| compound | space group | method | result |
|---|---|---|---|
| CaCd2 | No. 194 | PET-OMat-S (machine-learned potential) | volume of the unit cell 310.1 Å³; number of atoms in the cell 12; volume per atom 25.84 Å³ |
| Hg5Zn3S7Se | P3m1 | PET-MAD-S 1.6 (machine-learned potential) | volume of the unit cell 382.9 Å³; number of atoms in the cell 16 |